| compound | space group | functional | result |
|---|---|---|---|
| CrMnTe2 | Pnnm, #58 | LDA | unit cell volume (Z = 2) 151.4 Å³ |
| Sr3As2O8 | R-3m, #166 | r²SCAN | volume of the unit cell (hexagonal axes, Z = 3) 546.5 Å³ |
| Pb3Ge5 | Pm | PBEsol | conventional cell volume (8 atoms) 223.9 Å³ |
| LiPO2 | P3m1, #156 | SevenNet-0+D3(BJ) (machine-learned potential) | volume of the unit cell 47.19 Å³; number of atoms in the cell 4; volume per atom 11.80 Å³ |
| Cu2FeI4 | I-42m, #121 | HSE06 | volume of the conventional unit cell (Z = 2) 462.6 Å³ |
| Nb13B2N5 | P3, #143 | r²SCAN | unit cell volume 807.6 Å³; number of atoms in the cell 60 |
| Cs2AgBiCl6 double perovskite | Fm-3m, #225 | PBEsol | conventional cell volume (Z = 4) 1216 Å³ |
| AuZn2Ga | P4/mmm, #123 | PBEsol | unit cell volume (Z = 1) 62.49 Å³; volume per atom 15.62 Å³ |
| YSc2InN4 | Cccm | PET-MAD-S 1.6+D3(BJ) (machine-learned potential) | volume of the conventional unit cell 397.1 Å³; number of formula units Z 4 |
| BaCaSnO4 | Cmc21, #36 | SevenNet-0 (machine-learned potential) | conventional cell volume (Z = 4) 439.5 Å³ |
| KAl2SbO6 | Cm, #8 | r2SCAN+rVV10 | unit-cell volume (100 atoms) 1161 Å³ |
| BaScAs | P4/nmm, #129 | HISS | cell volume (Z = 2) 201.6 Å³ |